Crystal & Space group & Functional & Remark & Result \\
\hline
cubic Na3Sb & Fm-3m & HSE06+SOC & - & intrinsic carrier conc. (T = 600 K) 2.7e+15 cm^-3; intrinsic carrier conc. (T = 900 K) 1.6e+17 cm^-3 \\
hexagonal MoS2 & #187 & HSE06+SOC & - & intrinsic carrier conc. (T = 900 K) 3.1e+15 cm^-3 \\
orthorhombic Sc2TeSe2 & #71 & HSE06+SOC & - & intrinsic carrier conc. (T = 600 K) 4.5e+14 cm^-3; intrinsic carrier conc. (T = 900 K) 4.3e+16 cm^-3 \\
monoclinic Ag2HgSiTe3Se & #8 & r²SCAN+SOC & The undoped crystal's own electrons and holes change the coefficient by 10 μV/K or more up to 10¹⁸ per cm³ at 600 K and up to 10¹⁹ at 900 K, and the second set's often at heavier doping and lower temperature too. Those values, of which some even have their sign reversed, hang on the gap, and on giving electrons and holes the same relaxation time. r2SCAN usually makes a gap too narrow. HSE06 gives these bands a gap of 0.83 eV & intrinsic carrier conc. (T = 300 K) 8e+14 cm^-3; intrinsic carrier conc. (T = 600 K) 2.5e+17 cm^-3; intrinsic carrier conc. (T = 900 K) 2.8e+18 cm^-3 \\
Sb2TeSe2 & R-3m & r²SCAN+SOC & The undoped crystal's own electrons and holes change the coefficient by 10 μV/K or more up to 10¹⁹ per cm³ at 600 K and up to 10²⁰ at 900 K, and the second set's often at heavier doping and lower temperature too. Those values, of which some even have their sign reversed, hang on the gap, and on giving electrons and holes the same relaxation time. r2SCAN usually makes a gap too narrow. HSE06 gives these bands a gap of 0.50 eV & intrinsic carrier conc. (T = 300 K) 4.6e+15 cm^-3; intrinsic carrier conc. (T = 600 K) 9.3e+17 cm^-3; intrinsic carrier conc. (T = 900 K) 8.7e+18 cm^-3 \\
monoclinic La5YN6 & #12 & HSE06+SOC & - & intrinsic carrier conc. (T = 600 K) 6.9e+16 cm^-3; intrinsic carrier conc. (T = 900 K) 1.6e+18 cm^-3 \\
tetragonal In2GeTe & #122 & r²SCAN+SOC & The undoped crystal's own electrons and holes change the coefficient by 10 μV/K or more up to 10¹⁸ per cm³ at 300 K, up to 10¹⁹ at 600 K and up to 10¹⁹ at 900 K, and the second set's often at heavier doping and lower temperature too. Those values, of which some even have their sign reversed, hang on the gap, and on giving electrons and holes the same relaxation time. r2SCAN usually makes a gap too narrow. HSE06 gives these bands a gap of 0.36 eV & intrinsic carrier conc. (T = 300 K) 6.8e+16 cm^-3; intrinsic carrier conc. (T = 600 K) 7.3e+17 cm^-3; intrinsic carrier conc. (T = 900 K) 2.5e+18 cm^-3 \\
rhombohedral Ba3V2Se8 & #166 & HSE06+SOC & - & intrinsic carrier conc. (T = 900 K) 3.2e+16 cm^-3 \\
MgIn2GeN4 & I-42m & r²SCAN+SOC & The undoped crystal's own electrons and holes change the coefficient by 10 μV/K or more up to 10¹⁸ per cm³ at 900 K, and the second set's often at heavier doping and lower temperature too. Those values hang on the gap, and on giving electrons and holes the same relaxation time. r2SCAN usually makes a gap too narrow. HSE06 gives these bands a gap of 1.94 eV & intrinsic carrier conc. (T = 900 K) 2.6e+16 cm^-3 \\
monoclinic K3BaCu7S6 & #12 & r²SCAN+SOC & The undoped crystal's own electrons and holes change the coefficient by 10 μV/K or more up to 10¹⁸ per cm³ at 300 K, up to 10¹⁹ at 600 K and up to 10²⁰ at 900 K, and the second set's often at heavier doping and lower temperature too. Those values, of which some even have their sign reversed, hang on the gap, and on giving electrons and holes the same relaxation time. r2SCAN usually makes a gap too narrow. HSE06 gives these bands a gap of 1.12 eV & intrinsic carrier conc. (T = 300 K) 7.4e+16 cm^-3; intrinsic carrier conc. (T = 600 K) 4.6e+18 cm^-3; intrinsic carrier conc. (T = 900 K) 2.3e+19 cm^-3 \\
orthorhombic Ca2GeSe3 & #71 & HSE06+SOC & - & intrinsic carrier conc. (T = 900 K) 1.7e+15 cm^-3 \\
hexagonal Ba2Ag2AsP & #187 & r²SCAN+SOC & The undoped crystal's own electrons and holes change the coefficient by 10 μV/K or more up to 10¹⁸ per cm³ at 600 K and up to 10¹⁹ at 900 K, and the second set's often at heavier doping and lower temperature too. Those values hang on the gap, and on giving electrons and holes the same relaxation time. r2SCAN usually makes a gap too narrow. HSE06 gives these bands a gap of 0.74 eV & intrinsic carrier conc. (T = 300 K) 2.2e+15 cm^-3; intrinsic carrier conc. (T = 600 K) 6.3e+17 cm^-3; intrinsic carrier conc. (T = 900 K) 6e+18 cm^-3 \\
PdGeO4 & C2/m & r²SCAN+SOC & - & intrinsic carrier conc. (T = 900 K) 6.9e+15 cm^-3 \\
Mg2HgZnSe4 & I-42m & r²SCAN+SOC & - & intrinsic carrier conc. (T = 900 K) 2.3e+15 cm^-3 \\
tetragonal TbIrSi3 & #107 & HSE06 & - & intrinsic carrier conc. (T = 300 K) 3.5e+21 cm^-3; intrinsic carrier conc. (T = 600 K) 3.5e+21 cm^-3; intrinsic carrier conc. (T = 900 K) 3.5e+21 cm^-3 \\
tetragonal ZrCuGeAs & #129 & r²SCAN+SOC & The undoped crystal's own electrons and holes change the coefficient by 10 μV/K or more up to 10²¹ per cm³ at 300 K, up to 10²¹ at 600 K and up to 10²¹ at 900 K, and the second set's often at heavier doping and lower temperature too. Those values, of which some even have their sign reversed, hang on the overlap, and on giving electrons and holes the same relaxation time. r2SCAN can close a real gap & intrinsic carrier conc. (T = 300 K) 4.6e+20 cm^-3; intrinsic carrier conc. (T = 600 K) 5.2e+20 cm^-3; intrinsic carrier conc. (T = 900 K) 6.1e+20 cm^-3 \\
CaZnGe & P-6m2 & HSE06+SOC & - & intrinsic carrier conc. (T = 300 K) 5.8e+20 cm^-3; intrinsic carrier conc. (T = 600 K) 6.2e+20 cm^-3; intrinsic carrier conc. (T = 900 K) 6.9e+20 cm^-3 \\